Simulation summary

When N12 P6 Te1 Zn4 [I-43m] (temp. 600 K) is calculated with r2SCAN, the isotopically pure lattice thermal conductivity is 9.4 W m-1 K-1, the isochoric heat capacity Cv is 2.81 MJ/(m³ K), the heat-capacity-weighted anharmonic linewidth-to-frequency ratio in percent is 1.5 and the third-order anharmonic force in classically sampled thermal configurations as a percent of the harmonic force is 17.